DFT results

As2CrCuSe6 [C2, No. 5] by r²SCAN+rVV10 (remark: the magnetic order is undecided) => net moment per formula unit 3.0 μB
Ag4Hg3Sn2Se9 [P1] by r²SCAN+rVV10 => net moment per formula unit 0.00 μB
BiPt2SbY2 [P-4m2, No. 115] by DFT-PBE => net moment per formula unit 0.00 μB
CeB6 (cerium hexaboride) [Pm-3m, No. 221] by PBE0 => net moment per formula unit 1.00 μB
AsCd8I4P2Sb [P1, No. 1] by r²SCAN+rVV10 => net moment per formula unit 0.00 μB
C2MgMnO6 [R-3, No. 148] by SOGGA11 (remark: other calculations of this phase find no net moment) => net moment per formula unit 5.0 μB
Ca2AsI [R-3m] by r²SCAN+rVV10 => net moment per formula unit 0.00 μB
Cs2K3Mg4F13 [I4/mmm] by r²SCAN+rVV10 => net moment per formula unit 0.00 μB
Ca3Fe2O6Sr [Cm, No. 8] by PBE+U => net moment per formula unit 0.00 μB
HNiRbSe2 [Cmce, No. 64] by r²SCAN+rVV10 => net moment per formula unit 0.00 μB
SrPtAl [P4/nmm] by DFT-r2SCAN => net moment per formula unit 0.00 μB
CuF7FeRb [C2, No. 5] by r²SCAN+U (remark: the magnetic order is undecided) => net moment per formula unit 3.0 μB
Ge3Mn3O15Sr4 [P63/m, No. 176] by DFT-r2SCAN => net moment per formula unit 11.0 μB
GaMn5Pt2 [I4/mmm, No. 139] by DFT-r2SCAN => net moment per formula unit 0.00 μB
LaCrS3 [R-3] by r²SCAN+rVV10 => net moment per formula unit 0.00 μB
RuCoNiPt2Al5 [Amm2] by DFT-PBE (remark: another spin order may be lower) => net moment per formula unit 1.18 μB
Ca3Ni2O6 [I4/mmm] by DFT-PBEsol (remark: other calculations of this phase find no net moment) => net moment per formula unit 1.70 μB
LaSe2Tl [R-3m, No. 166] by r²SCAN+rVV10 => net moment per formula unit 0.00 μB
AmNaS2 [R-3m, No. 166] by DFT-r2SCAN => net moment per formula unit 6.0 μB
BaCoO2 [I-42d, No. 122] by DFT-r2SCAN => net moment per formula unit 0.00 μB
LiSrF3 [Pm-3m] by r²SCAN+rVV10 => net moment per formula unit 0.00 μB
BaCsP [P63/mmc, No. 194] by r²SCAN+rVV10 => net moment per formula unit 0.00 μB
rocksalt strontia [Fm-3m, No. 225] by DFT-r2SCAN => net moment per formula unit 0.00 μB
K2PaPuO6 [P4/mmm] by r²SCAN+U => net moment per formula unit 0.00 μB
Ni5Co3Cu3 [Cm] by DFT-HSE06 (remark: another spin order may be lower) => net moment per formula unit 10.20 μB
Ga9Li8Sr2 [R3m, No. 160] by DFT-r2SCAN => net moment per formula unit 0.00 μB
BrCa2CrO3 [P4/nmm, No. 129] by r²SCAN+D3(BJ) (remark: not the ground state) => net moment per formula unit 3.00 μB
Ni2O5Rh2 [R-3m, No. 166] by r²SCAN+U => net moment per formula unit 0.00 μB
Hf3Se [Cmcm] by DFT-r2SCAN => net moment per formula unit 0.00 μB
GdYbLuO4 [Cmc21] by DFT-r2SCAN => net moment per formula unit 0.00 μB
moncheite (platinum ditelluride) by r²SCAN+D4 => net moment per formula unit 0.00 μB
BaNiSe2O8 [R-3] by DFT-HSE06 => net moment per formula unit 2.00 μB